First-principles data

With DFT (r2SCAN), we obtain for HoBi2O4Br (space group P4/mmm) (at 300 K) a median speed (heat carriers along the worst direction) of 1.3 km/s and a median lifetime (heat carriers along the worst direction) of 42 ps.

Calculations on PSSm (space group #62) (300 K) with DFT (r2SCAN) yield a median speed (heat carriers along the worst direction) of 2.0 km/s and a median lifetime (heat carriers along the worst direction) of 21 ps.

Calculations on AgO6SnTe (space group #15) (600 K) with DFT (r2SCAN) yield a median speed (heat carriers along the worst direction) of 1.3 km/s and a median lifetime (heat carriers along the worst direction) of 8.8 ps.

Calculations on Ga4O8Sn (space group #12) (300 K) with DFT (r2SCAN) yield a median speed (heat carriers along the best direction) of 2.7 km/s and a median lifetime (heat carriers along the best direction) of 9.1 ps.

With DFT (r2SCAN), we obtain for MgGa4O7 (space group C2/c) (at 600 K) a median speed (heat carriers along the worst direction) of 1.9 km/s and a median lifetime (heat carriers along the worst direction) of 4.3 ps.

Calculations on BaBrMnO2 (space group #63) (300 K) with r2SCAN+U yield a median speed (heat carriers along the worst direction) of 1.2 km/s and a median lifetime (heat carriers along the worst direction) of 11 ps.

Calculations on AmBrO (space group #129) (300 K) with r2SCAN+rVV10 yield a median speed (heat carriers along the best direction) of 1.6 km/s and a median lifetime (heat carriers along the best direction) of 12 ps.

With r2SCAN+rVV10, we obtain for SbScSe3 (space group #11) (600 K) a median speed (heat carriers along the best direction) of 1.6 km/s and a median lifetime (heat carriers along the best direction) of 7.7 ps.